- Pd1 Pt4 Ti1 in #65: DFT (r2SCAN) lightness (L*) 86, color coordinate a* -2, CIELAB b* 2, C*_ab 3
- Ag3 Y3 Zn8 in #71: DFT (r2SCAN) lightness (L*) 84, color coordinate a* 0.00, CIELAB b* 5, C*_ab 5
- Ru1 Sc3 Zn2 in #65: DFT (r2SCAN) lightness (L*) 76, color coordinate a* -2, CIELAB b* 2, C*_ab 2
- Ga4 Rh2 Ru1 in #139: DFT (r2SCAN) lightness (L*) 79, color coordinate a* -1, CIELAB b* 1, C*_ab 2
- In1 La1 Rh2 in #194: DFT (r2SCAN) lightness (L*) 81, color coordinate a* -3, CIELAB b* 3, C*_ab 5
- La1 Mg2 Y1 in #123: DFT (r2SCAN) lightness (L*) 81, color coordinate a* 3, CIELAB b* 3, C*_ab 4
- Ir1 Mg1 Nd4 in #216: DFT (r2SCAN) lightness (L*) 81, color coordinate a* -2, CIELAB b* 3, C*_ab 3
- Al4 La1 Rh1 Si2 in #123: DFT (r2SCAN) lightness (L*) 79, color coordinate a* 0.00, CIELAB b* 4, C*_ab 4
- SrZnP2 in Pnma: DFT (r2SCAN) lightness (L*) 63, color coordinate a* 0.00, CIELAB b* -3, C*_ab 3
- Ba1 Pt2 Sb1 Sn1 in #11: DFT (r2SCAN) lightness (L*) 78, color coordinate a* 2, CIELAB b* 13, C*_ab 14
- Ge1 N1 Sr1 in #129: DFT (r2SCAN) lightness (L*) 82, color coordinate a* -8, CIELAB b* 31, C*_ab 32
- Mo5 Sb1 V6 in #71: DFT (r2SCAN) lightness (L*) 80, color coordinate a* 2, CIELAB b* -1, C*_ab 2
- Al1 Cu5 Si2 in #55: DFT (r2SCAN) lightness (L*) 86, color coordinate a* 0.00, CIELAB b* 13, C*_ab 13
- Ba5 In1 Pt2 in #71: DFT (r2SCAN) lightness (L*) 69, color coordinate a* 0.00, CIELAB b* 21, C*_ab 21
- Ge1 In1 Ni1 in #216: DFT (r2SCAN) lightness (L*) 81, color coordinate a* -8, CIELAB b* -9, C*_ab 12
- Nb2 Pd1 Ta2 in #69: DFT (r2SCAN) lightness (L*) 81, color coordinate a* 1, CIELAB b* 6, C*_ab 6